an optimally tuned hybrid (PBE-based) run on Mg2As2O7 (P21/c) finished: tuned fraction of short-range exact exchange = 32.2 %, spread of the WF selected for tuning = 0.84 Å²
an optimally tuned hybrid (PBE-based) run on calcium zinc oxide CaZnO2 (R-3m) finished: tuned fraction of short-range exact exchange = 28.0 %, spread of the WF selected for tuning = 1.21 Å²